According to r2SCAN meta-GGA, uranium dodecaboride in Fm-3m, cubic has an enthalpy of formation of -0.28 eV/atom. As measured, it has a formation enthalpy of -103.5 kcal/mol (298 K).
According to r2SCAN meta-GGA, aluminium titanate in C2/c, monoclinic (spin-unpolarized) has an enthalpy of formation of -3.29 eV/atom. In experiments on Al2TiO5 (Cmcm), the formation enthalpy is -629.9 kcal/mol, or -3.414 eV/atom (298 K).